Sc4BiSb2Te (P2/m) / r²SCAN+rVV10 / DOS at the Fermi level (SOC included): 0.31 per eV per atom
monoclinic MgTiAu6 (C2/m) / r2SCAN / DOS at the Fermi level (SOC included): 0.43 per eV per atom
Ca4MgAu (F-43m) / r2SCAN / DOS at the Fermi level (SOC included): 0.93 per eV per atom
monoclinic Pd8Cu2Sn (C2/m) / r2SCAN / DOS at the Fermi level (SOC included): 0.60 per eV per atom
Mg2Ir3PdSi4 (P-4m2) / r2SCAN / DOS at the Fermi level (SOC included): 0.34 per eV per atom
FePd6Au5 (Cmmm) / r2SCAN / DOS at the Fermi level (SOC included): 0.42 per eV per atom
Hf2NiAsP (P63/mmc) / r2SCAN / DOS at the Fermi level (SOC included): 0.16 per eV per atom
hexagonal Y10OsAl3 (P63/mmc) / r2SCAN / DOS at the Fermi level (SOC included): 0.76 per eV per atom / cohesive energy with SOC: 4.53 eV per atom
tetragonal NiPtIn4 (P4/mmm) / r2SCAN / DOS at the Fermi level (SOC included): 0.40 per eV per atom
monoclinic Cs2Pu3O6 (C2/m) / r2SCAN / DOS at the Fermi level (SOC included): 0.56 per eV per atom
Ag6InBi (Pmm2) / r2SCAN / DOS at the Fermi level (SOC included): 0.28 per eV per atom
CaCuAu3 (I4mm) / r2SCAN / DOS at the Fermi level (SOC included): 0.38 per eV per atom